First-principles data

CaAg8Zn4 [I4/mmm] | r²SCAN | energy above hull: 0.0 meV/atom | cohesive energy: 2.52 eV/atom | states at Fermi level: 0.33 per eV per atom | unenhanced Sommerfeld coefficient: 10.1 mJ/(mol K²) | density: 8.55 g/cm³
Y3Pd8Au [R3m, #160] | r²SCAN | energy above hull: 137 meV/atom | cohesive energy: 4.81 eV/atom | states at Fermi level: 0.49 per eV per atom | unenhanced Sommerfeld coefficient: 13.8 mJ/(mol K²) | density: 10.02 g/cm³ | formation energy with spin-orbit coupling: -0.758 eV/atom
Cu2(PO4)(OH) [P21/c] | r²SCAN | isochoric heat capacity (50 K): 25.2 J/(mol K) | isochoric heat capacity (100 K): 61.2 J/(mol K) | isochoric heat capacity (200 K): 112.5 J/(mol K) | isochoric heat capacity (298 K): 144.9 J/(mol K) | isochoric heat capacity (600 K): 189.9 J/(mol K) | isochoric heat capacity (1000 K): 207.0 J/(mol K)
Sc4SnC2Te [P-6m2, #187] | r²SCAN | energy above hull: 35 meV/atom | cohesive energy: 5.49 eV/atom | states at Fermi level: 0.42 per eV per atom | unenhanced Sommerfeld coefficient: 8.00 mJ/(mol K²) | density: 5.12 g/cm³ | formation energy with spin-orbit coupling: -0.883 eV/atom
tetragonal zircon BiVO4 [I41/amd] | r²SCAN | entropy at 298.15 K: 143.10 J/(mol K)
LiCd4As3 [R-3m, #166] | r²SCAN | energy above hull: 48 meV/atom | cohesive energy: 2.10 eV/atom | states at Fermi level: 0.003 per eV per atom | unenhanced Sommerfeld coefficient: 0.056 mJ/(mol K²) | density: 6.05 g/cm³
VFe2S4 [Cm, #8] | PBEsol+DMFT (remark: doubtful: the result may owe much to the strain of another method's geometry) | electronic heat capacity coefficient γ: 19.789 mJ/(mol K²)
Pd2AgCu2In [P-6m2, #187], with the lattice vectors of Ni2AgCu2In | PBEsol+DMFT | electronic heat capacity coefficient γ: 4.230 mJ/(mol K²)
ScIrCo4 [F-43m, #216] | PBEsol+DMFT | electronic heat capacity coefficient γ: 107.58 mJ/(mol K²)
Pd7InAs2 [I4/mmm, #139] | r²SCAN | energy above hull: 25 meV/atom | cohesive energy: 4.14 eV/atom | states at Fermi level: 0.38 per eV per atom | unenhanced Sommerfeld coefficient: 9.0 mJ/(mol K²) | density: 10.22 g/cm³
monoclinic ZnSiO3 pyroxene | r²SCAN | vibrational entropy (50 K): 5.5 J/(mol K) | vibrational entropy (100 K): 21.0 J/(mol K) | vibrational entropy (200 K): 55.0 J/(mol K) | vibrational entropy (298 K): 85.0 J/(mol K) | vibrational entropy (600 K): 153.5 J/(mol K) | vibrational entropy (1000 K): 212.0 J/(mol K) [expt.: standard entropy = 89.5 J/(mol K) (monoclinic, 298 K)]
La2ON [R-3m, #166] | r2SCAN, harmonic | ratio of the lowest phonon gap's upper edge to its lower (1 if there is no gap) by r2SCAN: 1.23 | zero-point energy by r2SCAN: 38.5 meV per atom | vibrational entropy at 298 K by r2SCAN: 116.4 J/(mol K)
CoPdNi3 [Imm2] | PBEsol+DMFT | electronic heat capacity coefficient γ: 132.75 mJ/(mol K²)
Y4Bi2PTe [P2/m, #10] | r2SCAN+rVV10 | energy above hull: 74 meV/atom | cohesive energy: 4.98 eV/atom | states at Fermi level: 0.27 per eV per atom | unenhanced Sommerfeld coefficient: 5.04 mJ/(mol K²) | density: 6.83 g/cm³ | formation energy with spin-orbit coupling: -1.405 eV/atom
NbCl4 [C2/m] | r2SCAN+rVV10 | vibrational entropy (50 K): 19.5 J/(mol K) | vibrational entropy (100 K): 55.0 J/(mol K) | vibrational entropy (200 K): 115.5 J/(mol K) | vibrational entropy (298 K): 159.0 J/(mol K) | vibrational entropy (600 K): 241.5 J/(mol K) | vibrational entropy (1000 K): 304.5 J/(mol K) [expt.: standard entropy = 44 cal/(mol K) (298 K)]
BaBi3Fe3TiO12 [R3, #146] | r2SCAN+U | isochoric heat capacity (50 K): 82 J/(mol K) | isochoric heat capacity (100 K): 186 J/(mol K) | isochoric heat capacity (200 K): 336 J/(mol K) | isochoric heat capacity (298 K): 406 J/(mol K) | isochoric heat capacity (600 K): 472 J/(mol K) | isochoric heat capacity (1000 K): 488 J/(mol K)
NbFe2Pt [P4/mmm] | PBEsol+DMFT | electronic heat capacity coefficient γ: 29.704 mJ/(mol K²)
Zr3Fe2Rh (110) [P4/mmm, #123], t_film = 9.0 Å | PBEsol+DMFT | electronic heat capacity coefficient γ: 22.416 mJ/(mol K²)
Ti2GaGe [P63/mmc] | PBEsol+DMFT | electronic heat capacity coefficient γ: 6.516 mJ/(mol K²)
LuIrSi [Pnma, #62] | r²SCAN | energy above hull: 0.0 meV/atom | cohesive energy: 6.56 eV/atom | states at Fermi level: 0.28 per eV per atom | unenhanced Sommerfeld coefficient: 2.01 mJ/(mol K²) | density: 12.87 g/cm³ | formation energy with spin-orbit coupling: -1.182 eV/atom
Ta2VPd9 [P4/mmm, #123] | r²SCAN | energy above hull: 41 meV/atom | cohesive energy: 5.17 eV/atom | states at Fermi level: 0.22 per eV per atom | unenhanced Sommerfeld coefficient: 6.2 mJ/(mol K²) | density: 12.5 g/cm³ | formation energy with spin-orbit coupling: -0.379 eV/atom
CuHf2Sb3 [P-4m2, #115] | GGA-PBEsol | lowest optical phonon at the zone centre (negative if imaginary): 63.21 cm⁻¹ | mean linear thermal expansion coefficient at 300 K: 11.19 10⁻⁶/K | mean Grüneisen parameter at 300 K: 1.858 | heat capacity at constant pressure at 300 K: 150.18 J/(mol K) | entropy at 298.15 K: 243.90 J/(mol K)
LaMgAuSn [F-43m] | r²SCAN | energy above hull: 140 meV/atom | cohesive energy: 3.73 eV/atom | states at Fermi level: 0.16 per eV per atom | unenhanced Sommerfeld coefficient: 1.52 mJ/(mol K²) | density: 7.94 g/cm³ | formation energy with spin-orbit coupling: -0.644 eV/atom
BaCa2 [C2/m, #12] | r²SCAN | cohesive energy: 2.07 eV/atom | states at Fermi level: 0.65 per eV per atom | unenhanced Sommerfeld coefficient: 4.62 mJ/(mol K²) | density: 2.39 g/cm³
K4Tl3Br8 [C2/m, #12] | r2SCAN+rVV10 | energy above hull: 67 meV/atom | cohesive energy: 2.90 eV/atom | states at Fermi level: 0.49 per eV per atom | unenhanced Sommerfeld coefficient: 17.2 mJ/(mol K²) | density: 4.41 g/cm³ | formation energy with spin-orbit coupling: -1.359 eV/atom
MgScIrNi [F-43m, #216] | PBEsol+DMFT | electronic heat capacity coefficient γ: 3.100 mJ/(mol K²)
TiW [Cmmm, #65] | r²SCAN | energy above hull: 44 meV/atom | cohesive energy: 6.34 eV/atom | states at Fermi level: 1.05 per eV per atom | unenhanced Sommerfeld coefficient: 4.96 mJ/(mol K²) | density: 11.99 g/cm³ | formation energy with spin-orbit coupling: 0.001 eV/atom
BaCa2As2 [P-3m1, #164] | r2SCAN+rVV10 | vibrational entropy (50 K): 25.5 J/(mol K) | vibrational entropy (100 K): 74.0 J/(mol K) | vibrational entropy (200 K): 146.0 J/(mol K) | vibrational entropy (298 K): 192.5 J/(mol K) | vibrational entropy (600 K): 278.0 J/(mol K) | vibrational entropy (1000 K): 341.0 J/(mol K)
Nb6MnRu5 [Immm, #71] | r²SCAN | energy above hull: 93 meV/atom | cohesive energy: 6.31 eV/atom | states at Fermi level: 0.79 per eV per atom | unenhanced Sommerfeld coefficient: 22.4 mJ/(mol K²) | density: 9.89 g/cm³
MgMoRh2 [P4/mmm, #123] | r²SCAN | energy above hull: 34 meV/atom | cohesive energy: 4.88 eV/atom | states at Fermi level: 0.62 per eV per atom | unenhanced Sommerfeld coefficient: 5.88 mJ/(mol K²) | density: 9.22 g/cm³
PdPt5Se12 [C2/m, #12] | r2SCAN+rVV10 | energy above hull: 5 meV/atom | cohesive energy: 4.17 eV/atom | states at Fermi level: 0.02 per eV per atom | unenhanced Sommerfeld coefficient: 0.9 mJ/(mol K²) | density: 8.56 g/cm³ | formation energy with spin-orbit coupling: -0.410 eV/atom
V3Cr13 [Amm2] | r²SCAN | energy above hull: 26 meV/atom | cohesive energy: 3.68 eV/atom | states at Fermi level: 0.55 per eV per atom | unenhanced Sommerfeld coefficient: 20.6 mJ/(mol K²) | density: 6.65 g/cm³